Simulation summary

When ordered Sn0.25Si0.75O2 (Immm) is calculated with PBEsol, the cell volume V is 214.6 Å³ and the number of atoms in the cell is 24. We ran r2SCAN+U on Sr4Cu2O7 (C2/m) and found that its volume of the conventional unit cell (Z = 2) is 361.9 Å³ and its volume per atom is 13.92 Å³.